DFT results

At the HSE06 level, tetragonal AlGaO4S2Y2 (No. 107) shows a unit cell volume (20 atoms) of 299.0 Å³ and a volume per atom of 14.95 Å³.
According to PET-OMat-S (machine-learned potential), tetragonal intermetallic Ta2CoRu5 (No. 139) has a unit cell volume of 230.5 Å³ and a number of atoms in the cell of 16.
At the r2SCAN level, Li8Ag4BiSb3 (P-43m) shows a cell volume (Z = 1) of 295.2 Å³.
At the GAM level, hexagonal potassium aluminum silicide KAlSi (No. 187) shows a volume of the unit cell (3 atoms) of 85.14 Å³.
At the LDA level, Pt shows a volume of the unit cell (4 atoms) of 59.04 Å³.
According to PET-MAD-S 1.6+D3(BJ) (machine-learned potential), trigonal lithium lanthanum phosphide Li3LaP2 (No. 164) has a conventional cell volume of 103.9 Å³, a number of formula units Z of 1 and a volume per atom of 17.32 Å³.
At the r2SCAN+rVV10 level, monoclinic STa3Te7W (No. 6) shows a conventional cell volume of 308.5 Å³ and a number of atoms in the cell of 12.
According to r2SCAN+rVV10, monoclinic molybdenum platinum selenide MoPt4Se10 (No. 12) has a cell volume V of 647.0 Å³ and a number of atoms in the cell of 30.
At the r2SCAN+rVV10 level, tetragonal Br4FKPd (No. 124) shows a cell volume (Z = 2) of 378.8 Å³ and a volume per atom of 27.06 Å³.
At the rev-vdW-DF2 level, alpha-HgI2 (No. 137) shows a cell volume of 244.3 Å³, a number of formula units Z of 2 and a volume per atom of 40.71 Å³.
According to PBEsol, monoclinic As3Ga5NP (No. 8) has a cell volume of 388.3 Å³ and a number of formula units Z of 2.
According to r2SCAN, vacancy-ordered double perovskite Br6Cs2Te has a unit cell volume (36 atoms) of 1357 Å³.
According to r2SCAN, hexagonal yttrium phosphide YP2 (No. 191) has a conventional cell volume of 56.23 Å³ and a number of formula units Z of 1.
At the PBEsol level, orthorhombic intermetallic CaMgLaPt2 (No. 22) shows a volume of the conventional unit cell (20 atoms) of 454.6 Å³.
According to r2SCAN+rVV10, trigonal cobalt titanium tungsten sulfide CoTiW2S6 (No. 156) has a volume of the unit cell (Z = 8) of 1323 Å³.
According to r2SCAN, TlSe-type TlInS2 (I4/mcm) has a cell volume (16 atoms) of 418.2 Å³.